[PET-MAD-S 1.6 (machine-learned potential)] CaCN2 in P63/mmc: volume of the unit cell (8 atoms) = 117.1 Å³
[GGA-PBEsol] CoAu₄Cu₃ in P3m1: volume of the unit cell = 115.4 Å³, number of formula units Z = 1
[HSE] NaBiTi₂O₆ in C2/m: volume of the unit cell = 306.1 Å³, number of formula units Z = 2
[vdW-DF3-opt2] Li₂TeSeO₆F₂ in Cm: volume of the unit cell = 338.8 Å³, number of formula units Z = 2, volume per atom = 14.12 Å³
[PBE+D3(BJ)] NaBH₄ in Cmcm (remark: doubtful: the cell isn't fully relaxed): volume of the unit cell = 224.3 Å³, number of formula units Z = 4
[HSE] antiperovskite Mn₃HgN (remark: not the ground state): volume of the unit cell (Z = 1) = 73.66 Å³
[PET-OMat-S (machine-learned potential)] Ni₅GeSi in P4/mmm: volume of the unit cell (7 atoms) = 82.54 Å³
[r²SCAN] La₂RhSi₃ in Fmmm: volume of the unit cell = 1044 Å³, number of formula units Z = 8
[HSE] NiAuAg₂ in R3m (remark: doubtful): volume of the unit cell (hexagonal axes, 12 atoms) = 195.7 Å³, volume per atom = 16.31 Å³
[GGA-PBEsol] L12 LaPb₃ in Pm-3m: volume of the unit cell (4 atoms) = 115.9 Å³
[PET-MAD-S 1.6 (machine-learned potential)] PdAl₂ in Fm-3m: volume of the unit cell (Z = 4) = 207.1 Å³, volume per atom = 17.26 Å³
[MACE-MPA-0 (machine-learned potential)] La₂MoSbS₂ in P-4m2: volume of the unit cell (6 atoms) = 149.6 Å³
[GGA-PBE] MnCoAs in P-62m: volume of the unit cell (9 atoms) = 115.8 Å³
[PET-OMAD-S (machine-learned potential)] PbCdSSe in R3m: volume of the unit cell (hexagonal axes) = 286.1 Å³, number of formula units Z = 3
[PET-MAD-S 1.6 (machine-learned potential)] BaGaPO in P3m1: volume of the unit cell = 86.15 Å³, number of formula units Z = 1, volume per atom = 21.54 Å³
[r²SCAN+rVV10] Co₂VS₃ in P2₁/m: volume of the unit cell = 203.0 Å³, number of atoms in the cell = 12
[r²SCAN+rVV10] tetragonal PdO in P42/mmc: volume of the unit cell = 49.44 Å³, number of atoms in the cell = 4, volume per atom = 12.36 Å³
[HSE12] W2MnRu in Fm-3m (remark: doubtful: the cell isn't fully relaxed): volume of the unit cell (16 atoms) = 237.1 Å³
[r²SCAN+D4] LiSb₃O₄F₂ in Amm2: volume of the unit cell (Z = 2) = 302.9 Å³
[r²SCAN] CuSnF₆ in P-1: volume of the unit cell = 104.0 Å³, number of atoms in the cell = 8
[r²SCAN+rVV10] CaV2O5 in Cmcm: volume of the unit cell = 455.0 Å³, number of atoms in the cell = 32
[GGA-PBEsol] MgCdZn2Te4 in Cm: volume of the unit cell (16 atoms) = 492.1 Å³
[r²SCAN] Ga3Al2N5 in R3m: volume of the unit cell (hexagonal axes) = 330.8 Å³, number of atoms in the cell = 30
[HSE] LuRh₂ Laves phase: volume of the unit cell = 408.7 Å³, number of formula units Z = 8
[MACE-MPA-0 (machine-learned potential)] CaZrRh₆Si₄ in P6/mmm: volume of the unit cell = 192.4 Å³, number of formula units Z = 1
[r²SCAN] CaNb2O3(PO4)2 in C2/c: volume of the unit cell = 843.5 Å³, number of formula units Z = 4, volume per atom = 13.18 Å³
[PET-MAD-S 1.6 (machine-learned potential)] BaPbZr₂O₆ in P4/mmm: volume of the unit cell = 146.1 Å³, number of formula units Z = 1, volume per atom = 14.61 Å³
[r²SCAN] Na₄LiF₅ in I4/mmm: volume of the unit cell = 228.7 Å³, number of formula units Z = 2, volume per atom = 11.44 Å³
[GGA-PBEsol] Sc₅AlN₆ in P4/mmm: volume of the unit cell = 129.5 Å³, number of formula units Z = 1
[r²SCAN+U] Ba₃AgGaGeO₈ in Cm: volume of the unit cell = 448.8 Å³, number of formula units Z = 2
[PET-MAD-S 1.6 (machine-learned potential)] Ti₂CuAl in I4/mmm: volume of the unit cell = 118.8 Å³, number of atoms in the cell = 8, volume per atom = 14.85 Å³
[PET-OMAD-S (machine-learned potential)] Li₉Al₄ in P-1: volume of the unit cell (13 atoms) = 211.8 Å³